Task: estimate the DFT (r2SCAN) result for Sr2Pt3O9 (I23).
Answer: Sr 4d PDOS at E<sub>F</sub> (states/eV/Sr atom) 0.051, Pt 5d PDOS at E<sub>F</sub> (states/eV/Pt atom) 0.63 and O 2p PDOS at E<sub>F</sub> (states/eV/O atom) 0.34

Q: What does DFT (PBEsol) give for CaHgI2 (R-3m) (+1.5% biaxial strain in the (11-20) plane)?
A: The volume is 41 Å³/atom.

Task: estimate the derived from AMSET without the carriers' screening of phonons (r2SCAN's bands fitted to HSE06's, with spin-orbit coupling), and from the phonons' Boltzmann equation (r2SCAN) result for CaMg<sub>4</sub>SnBi<sub>2</sub> (Amm2, No. 38).
Answer: ZT_max (n-type, T = 900 K, κ<sub>ph</sub> scaled from 300 K) 0.96

Q: What does r2SCAN+rVV10 give for RbCuThTe<sub>3</sub> (Cmcm, No. 63)?
A: The conduction-band effective mass is 0.79 mₑ.

Task: estimate the DFT (r2SCAN) result for CaY<sub>4</sub>Zn<sub>5</sub> (P4/mmm, No. 123).
Answer: absorption cross section per unit volume of a small sphere in water from 400 to 700 nm 18 μm²/μm³ and absorption cross section per unit volume of a small sphere in water from 700 to 1350 nm 7.6 μm²/μm³

Q: What does r2SCAN + SOC give for Mn6FeSnN2 (P4/mmm)?
A: The magnetocrystalline anisotropy coefficient is -0.63 MJ/m³, the MCA energy is -0.073 meV per magnetic atom and the spin magnetisation is 1.56 T.

Q: What does DFT (r2SCAN) give for orthorhombic iron tetraboride (remark: the magnetic order is undecided)?
A: The site magnetic moment (max.) is 0.14 Bohr magnetons, the magnetization is 0.06 T, the absolute value of the spin polarization at E<sub>F</sub> is 58 % and the energy of the lowest non-ferromagnetic order relative to the ferromagnetic state is 2 meV per magnetic atom.

Task: estimate the DFT (r2SCAN) result for Ba<sub>2</sub>VO<sub>2</sub>F<sub>5</sub> (P-1, No. 2).
Answer: hull distance 0.0 meV per atom, energy of cohesion 5.48 eV atom⁻¹ and ρ 4.70 g/cm^3

Q: What does hybrid DFT (HSE06) give for HgPt2Se3 (P-3m1)?
A: The calculated E<sub>g</sub> is 0.0 eV.

Task: estimate the r2SCAN+rVV10 result for Sr2HfCl8 (C2/m).
Answer: hull distance 41 meV per atom, energy of cohesion 4.46 eV atom⁻¹, ρ 3.38 g/cm^3 and DFT+SOC formation energy -2.544 eV atom⁻¹

Q: What does DFT (PBEsol) give for LaCuZnAl<sub>2</sub> (I-4m2, No. 119)?
A: The bulk modulus B<sub>0</sub> is 84 GPa.

Q: What does DFT (r2SCAN) give for LaNiAl<sub>4</sub>Ge<sub>2</sub> (R-3m, No. 166) (+2% biaxial strain in the (0001) plane, other dimensions held)?
A: The N(E) within ~0.2 eV of E<sub>F</sub> is 0.211 states/eV per atom, the total energy per atom referenced to zero strain is 10.36 meV per atom and the mean biaxial stress (tension positive) is 4.091 GPa.

Q: What does r2SCAN+rVV10 give for palladium dioxide (P6<sub>3</sub>mc, No. 186) (at 300 K)?
A: The median heat-carrier speed in the most thermally conductive direction is 3.6 km/s and the median phonon scattering time for heat-carrying modes in the direction of best heat conduction is 31 ps.

Task: estimate the PET-MAD-S 1.6 (machine-learned potential) result for MgTiGa<sub>2</sub> (P4/mmm, No. 123).
Answer: lowest Γ-point phonon frequency excluding acoustic modes (imaginary reported as negative) 128.2 cm-1

Task: estimate the r2SCAN+rVV10 result for a NbGe<sub>2</sub>(10-11) [P6<sub>2</sub>22]/ZrO<sub>2</sub>(100) [Pca2<sub>1</sub>] junction (remark: this method failed a lab check: work of separation).
Answer: W<sub>sep</sub> 1.18 J/m^2

Q: What does DFT (r2SCAN) give for Sc3AuN (Imma, orthorhombic)?
A: The Sc 3d PDOS at E<sub>F</sub> (states/eV/Sc atom) is 0.96, the Au 5d PDOS at E<sub>F</sub> (states/eV/Au atom) is 0.074 and the N 2p PDOS at E<sub>F</sub> (states/eV/N atom) is 0.037.

Task: estimate the hybrid DFT (HSE06) result for a native As interstitial in hafnium pyroarsenate (P2<sub>1</sub>/c, No. 14) (remark: further charges may be stable).
Answer: (−2/−1) level relative to the valence band maximum 4.95 eV, (−2/−1) level's depth below the conduction band minimum 1.29 eV, (−3/−2) level relative to the valence band maximum 5.79 eV and (−3/−2) level's depth below the conduction band minimum 0.45 eV

Q: What does DFT (LDA) give for KInO<sub>2</sub> (P6<sub>3</sub>/mmc, No. 194)?
A: The formation energy from the elements is -2.0 eV atom⁻¹.

Q: What does r2SCAN+rVV10 give for Bi<sub>2</sub>TeI (R-3m, No. 166)?
A: The main component V<sub>zz</sub> of the EFG tensor at Te is -5.85 ×10²¹ V/m², the electric field gradient asymmetry η at the tellurium nucleus is 0.00, the main component V<sub>zz</sub> of the EFG tensor at I is 13.3 ×10²¹ V/m², the electric field gradient asymmetry η at the iodine nucleus is 0.00, the unsigned quadrupole coupling constant (QCC) of I is 221 MHz and the highest NQR transition frequency for I is 66.4 MHz.

Task: estimate the DFT (r2SCAN) result for Ta2Te (C2/m).
Answer: unscreened free-electron (Drude) plasma energy 2.33 eV, minimum Drude plasma frequency over polarization directions 2.14 eV, lowest plasmon frequency 20.75 eV, solar-weighted absorptance of an optically thick sample 45 %, light transmittance τ<sub>v</sub> of a 10 nm layer 24 % and spectral width of the hyperbolic regime 0.00 eV

Q: What does hybrid DFT (HSE06) give for B on N's site next to N on B's site in h-BN (P63/mmc)?
A: The net magnetic moment of the defect with charge +1 is 1 Bohr magnetons, the net magnetic moment of the defect with charge 0 is 0 Bohr magnetons and the net magnetic moment of the defect with charge -2 is 0 Bohr magnetons.

Task: estimate the DFT (r2SCAN) result for ordered In<sub>0.75</sub>Ga<sub>0.25</sub>P (P-43m, No. 215).
Answer: elastic modulus c<sub>11</sub> 106 GPa, elastic modulus c<sub>12</sub> 55.2 GPa and elastic modulus c<sub>44</sub> 50.5 GPa

Task: estimate the r2SCAN+rVV10 result for a Ni<sub>3</sub>Sn<sub>4</sub>(100) [C2/m]/Ru(10-10) [P6<sub>3</sub>/mmc] junction.
Answer: W<sub>sep</sub> 3.76 J/m^2, d<sub>min</sub> (film–substrate) 2.32 Å and contact potential difference Φ(Ni<sub>3</sub>Sn<sub>4</sub>) − Φ(Ru) -0.53 eV

Task: estimate the DFT (r2SCAN) result for MgAu<sub>3</sub>In<sub>2</sub> (P-3m1, No. 164).
Answer: c-axis resistivity scaling figure of merit (ρ<sub>0λ</sub>) 9.243 10⁻¹⁶ Ω m²

Task: estimate the r2SCAN+rVV10 result for C<sub>32</sub>H<sub>18</sub>F<sub>20</sub>O<sub>6</sub>U (P-1, No. 2).
Answer: volume 11 Å³/atom

Task: estimate the DFT (PBEsol) result for Sr4TeSe3 (R-3m) (on the lattice of Ba4TeSe3).
Answer: lowest Γ-point phonon frequency excluding acoustic modes (imaginary reported as negative) 40.34 cm-1, mean electronic dielectric constant ε<sub>∞</sub> 5.316, direction-averaged n(0) 2.306 and double refraction (n<sub>e</sub> − n<sub>o</sub>) -0.004

Q: What does DFT (r2SCAN) give for Cs<sub>3</sub>(B<sub>12</sub>H<sub>12</sub>)I (R-3m, No. 166) (at 300 K)?
A: The third- to second-order force ratio F<sub>3</sub>/F<sub>2</sub> in percent at classical thermal displacements is 16.

Task: estimate the DFT (r2SCAN) result for LiRu<sub>2</sub>B<sub>2</sub> (P4/mbm, No. 127).
Answer: Ru 4d PDOS at E<sub>F</sub> (states/eV/Ru atom) 0.89 and B 2p PDOS at E<sub>F</sub> (states/eV/B atom) 0.068

Q: What does r2SCAN+rVV10 give for AgHg2FeTe4 (I-42m)?
A: The ρ is 7.02 g/cm^3 and the energy of cohesion is 2.53 eV atom⁻¹.

Q: What does r2SCAN with HSE06 band edges give for a vacancy on the O sublattice in calcium magnesium tungstate (P2<sub>1</sub>/c, No. 14) (site 4e at 0.26 0.72 0.45, in the growth that favours it most) (remark: further charges may be stable)?
A: The E<sub>form</sub> (E<sub>F</sub> at midgap) is -0.25 eV.

Task: estimate the DFT (r2SCAN) result for kesterite copper zinc germanium sulfide (+3% biaxial strain in the (110) plane, other dimensions held).
Answer: lowest Γ-point phonon frequency excluding acoustic modes (imaginary reported as negative) 75.35 cm-1

Task: estimate the DFT (r2SCAN) result for Cu<sub>4</sub>TiS<sub>4</sub> (I-42m, No. 121).
Answer: longitudinal piezoelectric e constant maximised over direction 0.16 C/m2, largest longitudinal piezoelectric modulus d 1.9 pC/N, largest shear component of the piezoelectric strain tensor 4.2 pC/N, magnitude of d<sub>h</sub> 0.0 pC/N, maximum longitudinal piezoelectric voltage coefficient 20.7 mV m/N and largest squared thickness coupling factor 0.2 %